Computed values

Cu₃AsS₄ [P-43m] | r2SCAN meta-GGA | total magnetization per formula unit 0.00 μ_B
FrHBr₂ [C2/m] | DFT (PBEsol) | total magnetization per formula unit 0.00 μ_B
Zn3O2S [P1] | r2SCAN+rVV10 | total magnetization per formula unit 0.00 μ_B
TaRbCl₆ [F-43m] | r2SCAN+rVV10 | total magnetization per formula unit 0.00 μ_B
ZrHf₅N₅ [C2/m] | r2SCANh | total magnetization per formula unit 0.00 μ_B
HfGa₂O₅ [P-1] | r2SCAN meta-GGA | total magnetization per formula unit 0.00 μ_B
GaNi₅Ca₃ [C2/c] | r2SCAN meta-GGA | total magnetization per formula unit 0.00 μ_B
CuTbGe [P6₃mc] | r2SCAN meta-GGA (remark: 4f moments left out) | total magnetization per formula unit 0.00 μ_B
TbNaS₂ [R-3m] | PBEsol+SOC (remark: other calculations of this phase find no net moment) | total magnetization per formula unit 5.93 μ_B
NiSc₆Te₂ [P-62m] | r2SCAN+rVV10 | total magnetization per formula unit 0.67 μ_B
CaAl2Se4 [Cccm] | r2SCAN meta-GGA | total magnetization per formula unit 0.00 μ_B
MnCdTe₂ [P4/mmm] | HSE06 hybrid DFT (remark: not the ground state) | total magnetization per formula unit 4.87 μ_B
Fe₂SrO₄ [Ama2] | r2SCAN+U | total magnetization per formula unit 0.00 μ_B
VMnInCl₆ [P312] | mBEEF (remark: another spin order may be lower) | total magnetization per formula unit 7.00 μ_B
Zr2TcCo [Fm-3m] | r2SCAN meta-GGA | total magnetization per formula unit 0.00 μ_B
Zr3TeSe2 [P-62m] | r2SCAN meta-GGA | total magnetization per formula unit 0.00 μ_B